Crystal  Symmetry  Case  Functional  Remark  Result
W2Pt6Cu3Ag  I4mm  -  EAM (force field)  -  bulk modulus K 193 GPa
hexagonal SnLiBa  No. 194  -  LDA (VWN)  -  calculated band-gap energy 0.00 eV
monoclinic WTe$_3$  No. 14  -  r2SCAN+rVV10  -  exfoliation energy per unit area 21.6 meV/Å^2; exfoliation energy 82 meV atom⁻¹; monolayer E$_{vac}$ − E$_{VBM}$ 4.58 eV; electron affinity of an isolated layer 4.49 eV
monoclinic TiCr$_2$Te$_4$  No. 12  -  r2SCAN+rVV10  -  centroid of the Cr-projected phonon DOS 188 cm⁻¹; centroid of the Ti-projected phonon DOS 183 cm⁻¹; centroid of the Te-projected phonon DOS 111 cm⁻¹
In0.5Ga0.5As/Al0.4375Ga0.5625As0.9375Sb0.0625 on AlAs(001)  -  -  HSE06 with spin–orbit coupling  -  conduction band lineup (Al$_{0.4375}$Ga$_{0.5625}$As$_{0.9375}$Sb$_{0.0625}$ measured from In$_{0.5}$Ga$_{0.5}$As) 0.698 eV; valence band lineup (In$_{0.5}$Ga$_{0.5}$As measured from Al$_{0.4375}$Ga$_{0.5625}$As$_{0.9375}$Sb$_{0.0625}$) 0.289 eV; calculated band gap E$_g$ of In$_{0.5}$Ga$_{0.5}$As 0.767 eV; calculated band gap E$_g$ of Al$_{0.4375}$Ga$_{0.5625}$As$_{0.9375}$Sb$_{0.0625}$ 1.75 eV
CdBe2S2Se  R3m  -  r2SCAN-L  -  E$_{form}$ -0.81 eV/atom
tetragonal Bi$_3$Rh$_4$MgLa$_2$  No. 115  -  r2SCAN meta-GGA  -  6s orbital population per Bi atom (occupied states) 1.6; centroid of the occupied Bi 6s PDOS (E$_F$ = 0) -11.70 eV; 6p orbital population per Bi atom (occupied states) 3.4; centroid of the occupied Bi 6p PDOS (E$_F$ = 0) -3.65 eV
monoclinic lanthanum dioxycarbonate  No. 15  -  r2SCAN meta-GGA  -  energy above the hull (EAH) 0.0 meV atom⁻¹; E$_{coh}$ 6.76 eV/atom; D$_{calc}$ 5.34 g cm⁻³
tetragonal hafnium orthosilicate  No. 141  pair made of Al on the Si site and an O monovacancy (Al$_\text{Si}$–V$_\text{O}$)  HSE06 hybrid DFT  another spin is within 0.1 eV  magnetic moment (q = -3) 0 Bohr magnetons
monoclinic AlSr$_2$S$_8$O$_{28}$  No. 14  -  HSE06 hybrid DFT  -  calculated band-gap energy 0.17 eV
monoclinic RhI$_2$Cl  No. 12  -  r2SCAN+rVV10 shifted to the HSE06 gap  -  long-wavelength refractive index 2.63; high-frequency dielectric constant 6.92; n(589 nm) 3.04; long-wavelength Δn 0.413; birefringence at 589 nm 0.650; E$_{onset}$ (direct absorption, α = 1/μm) 2.29 eV
tetragonal TiAlN$_2$  No. 123  -  r2SCAN meta-GGA  -  light transmittance τ$_v$ of a 10 nm layer 91 %; spectral width of the hyperbolic regime 0.10 eV; mean interband ε″ (800–2500 nm) 1.6
FrVI3  P63/mmc  -  r2SCAN+U+rVV10  -  electric field gradient V$_{zz}$ at Fr 6.54 ×10²¹ V/m²; francium electric field gradient (EFG) asymmetry parameter 0.00; electric field gradient V$_{zz}$ at V -0.187 ×10²¹ V/m²; vanadium electric field gradient (EFG) asymmetry parameter 0.03; magnitude of e²qQ/h at the V site 0.235 MHz; highest zero-field quadrupole resonance frequency of the V nuclei 0.050 MHz
orthorhombic FeTiHf  No. 74  -  r2SCAN meta-GGA  -  electric field gradient V$_{zz}$ at Hf 7.93 ×10²¹ V/m²; hafnium electric field gradient (EFG) asymmetry parameter 0.15; magnitude of e²qQ/h at the Hf site 646 MHz; highest zero-field quadrupole resonance frequency of the Hf nuclei 138 MHz; electric field gradient V$_{zz}$ at Ti 1.55 ×10²¹ V/m²; titanium electric field gradient (EFG) asymmetry parameter 0.94
tetragonal Ni$_2$TaMg  No. 123  -  TPSS  -  electronic density of states near the Fermi level (within about 0.2 eV) 0.591 states/eV per atom; mean Fermi velocity ⟨v$_F$⟩ 3.776 10⁵ m/s
FeNi3Pt12  P4/mmm  -  r2SCAN meta-GGA  -  electronic DOS at the Fermi energy 1.25 per eV per atom
triclinic CuLiP$_3$O$_9$  No. 2  -  r2SCAN+U  -  Weiss temperature 0.58 K
CaTiF6  Fm-3m  -  r2SCAN meta-GGA  -  rigidity modulus 26 GPa; Young's modulus E 68 GPa
cubic AlTlO$_2$  No. 227  -  r2SCAN meta-GGA  -  rigidity modulus 37.5 GPa; Young's modulus E 101 GPa; Poisson's ratio σ 0.34; D$_{calc}$ 6.84 g cm⁻³; bulk modulus 107 GPa; universal elastic anisotropy index 3.5
Y8RuGa2  C2/m  -  r2SCAN meta-GGA  -  first-neighbor distance r(Y–Ru) 2.87 Å; first-neighbor distance r(Y–Ga) 2.94 Å
orthorhombic GaNi$_4$Ge  No. 26  -  r2SCAN+rVV10  -  magnetization M 0.00 μB per atom
GaInO$_3$ II  -  neutral O monovacancy (V$_\text{O}$), 4f site at (1/3, 2/3, 0.09), O-rich limit  r2SCAN meta-GGA  -  defect formation energy without geometry optimisation 4.84 eV; change in total magnetization 0.0 Bohr magnetons
cubic AlZnCuPd  No. 216  -  DFT (PBEsol)  -  calculated band-gap energy 0.00 eV
tetragonal In$_2$Ni$_9$Eu  No. 127  -  r2SCAN meta-GGA  -  Fermi-level DOS projected onto Eu 5d orbitals (per eV per Eu atom) 0.22; Fermi-level DOS projected onto Eu 4f orbitals (per eV per Eu atom) 1.78; Fermi-level DOS projected onto Ni 3d orbitals (per eV per Ni atom) 0.71; Fermi-level DOS projected onto In 5s orbitals (per eV per In atom) 0.058; Fermi-level DOS projected onto In 5p orbitals (per eV per In atom) 0.20